Simulation summary

trigonal CsCaUI6 [P-31c, No. 163] by r2SCAN+U -> average Bader charge of Cs 0.86 e, average Bader charge of Ca 1.54 e, average Bader charge of U 1.90 e, average Bader charge of I -0.72 e
WOCl3 [P42/mnm] by r2SCAN+U+rVV10 -> average Bader charge of W 2.58 e, average Bader charge of O -1.12 e, average Bader charge of Cl -0.49 e
monoclinic C7H3Cl2N [C2/m, No. 12] by r2SCAN+rVV10 -> average Bader charge of C 0.19 e, average Bader charge of H 0.11 e, average Bader charge of N -1.25 e, average Bader charge of Cl -0.21 e
orthorhombic Sc14ZrTi [Amm2, No. 38] by r²SCAN -> average Bader charge of Zr -2.70 e, average Bader charge of Ti -1.90 e
triclinic Mn2(CO3)3 [P1, No. 1] by r2SCAN+U -> average Bader charge of Mn 1.89 e, average Bader charge of C 2.40 e, average Bader charge of O -1.22 e
monoclinic Nb2PdSe5 [C2/m, No. 12] by r²SCAN -> average Bader charge of Pd 0.13 e, average Bader charge of Nb 1.55 e, average Bader charge of Se -0.65 e
orthorhombic BaCu5Ga7 [Imm2, No. 44] by r²SCAN -> average Bader charge of Ba 1.07 e, average Bader charge of Cu -0.17 e, average Bader charge of Ga -0.03 e
cubic Y3InN [Pm-3m, No. 221] by r²SCAN -> average Bader charge of Y 1.50 e, average Bader charge of In -2.41 e, average Bader charge of N -2.10 e
monoclinic Ti4AgSi4 [C2/m, No. 12] by r²SCAN -> average Bader charge of Ti 1.29 e, average Bader charge of Ag -0.79 e, average Bader charge of Si -1.10 e
tetragonal Rh2ZnIn [P4/mmm, No. 123] by r²SCAN -> average Bader charge of Rh -0.58 e, average Bader charge of Zn 0.46 e, average Bader charge of In 0.71 e
monoclinic Sr3Au4In2 [C2/m, No. 12] by r²SCAN -> average Bader charge of Sr 1.42 e, average Bader charge of Au -1.13 e, average Bader charge of In 0.13 e
Cs2LiNiF6 [C2/m] by r2SCAN+U -> average Bader charge of Cs 0.93 e, average Bader charge of Li 0.91 e, average Bader charge of Ni 1.70 e, average Bader charge of F -0.75 e
cubic Sr2GaNbO6 [Fm-3m, No. 225] by r²SCAN -> average Bader charge of Sr 1.64 e, average Bader charge of Ga 2.04 e, average Bader charge of Nb 2.84 e, average Bader charge of O -1.36 e
rhombohedral Rb2PaU3O12 [R-3m, No. 166] by r²SCAN -> average Bader charge of Rb 0.94 e, average Bader charge of Pa 3.01 e, average Bader charge of U 2.98 e, average Bader charge of O -1.15 e
Sc2Se3 [P-1] by r²SCAN -> average Bader charge of Sc 1.81 e, average Bader charge of Se -1.20 e
NbFe4Ir [F-43m] by r²SCAN -> average Bader charge of Nb 1.27 e, average Bader charge of Fe -0.02 e, average Bader charge of Ir -1.18 e
orthorhombic Cs2BeGeSe4 [Fddd, No. 70] by r2SCAN+rVV10 -> average Bader charge of Cs 0.82 e, average Bader charge of Be 1.63 e, average Bader charge of Ge 1.07 e, average Bader charge of Se -1.08 e
monoclinic Ag4Ga5Al [P2/m, No. 10] by r²SCAN -> average Bader charge of Ag -0.15 e, average Bader charge of Ga -0.01 e, average Bader charge of Al 0.64 e
Ba3Au2 [P-3m1] by r²SCAN -> average Bader charge of Ba 1.09 e, average Bader charge of Au -1.64 e
monoclinic MnSbTe2I [C2/m, No. 12] by r2SCAN+rVV10 -> average Bader charge of Mn 1.06 e, average Bader charge of Sb 0.64 e, average Bader charge of Te -0.55 e, average Bader charge of I -0.59 e
orthorhombic RbVBr5 [Imm2, No. 44] by r2SCAN+U+rVV10 -> average Bader charge of Rb 0.88 e, average Bader charge of V 1.70 e, average Bader charge of Br -0.51 e
tetragonal Ba2Ag4Bi3Sb [P-4m2, No. 115] by r2SCAN+rVV10 -> average Bader charge of Ba 1.32 e, average Bader charge of Ag -0.26 e, average Bader charge of Bi -0.41 e, average Bader charge of Sb -0.36 e
monoclinic HgCdF5 [C2/c, No. 15] by r²SCAN -> average Bader charge of Hg 1.64 e, average Bader charge of Cd 1.58 e, average Bader charge of F -0.64 e